DFT results

La<sub>4</sub>SiTe<sub>3</sub> [I4/mmm] / r2SCAN+rVV10 / unit cell volume 528.3 Å³ / number of atoms in the cell 16 / volume per atom 33.02 Å³
GeSiC [Ima2] / PET-OMAD-S (machine-learned potential) / unit cell volume 162.4 Å³ / number of atoms in the cell 12
CaBaP<sub>2</sub> [P-6m2] / HSE12 / cell volume 115.6 Å³ / number of formula units Z 1
InS [Cmcm] / HSE / volume of the conventional unit cell 179.1 Å³ / number of atoms in the cell 8
CSe2 [R-3c] / vdW-DF2 / cell volume (hexagonal axes) 2360 Å³ / number of formula units Z 24 / volume per atom 32.78 Å³
In<sub>4</sub>Sc<sub>3</sub>Y<sub>5</sub>N<sub>12</sub> [I-4m2] / r²SCAN / conventional cell volume 636.0 Å³ / number of atoms in the cell 48
ordered TaGe<sub>0.5</sub>Si<sub>1.5</sub> [P4/nmm] / r2SCAN+D3(BJ)-ATM+SOC / volume of the unit cell (12 atoms) 176.8 Å³
ScZrFeGe2 [C2/m] / GGA-PBEsol / cell volume V 329.0 Å³ / number of formula units Z 4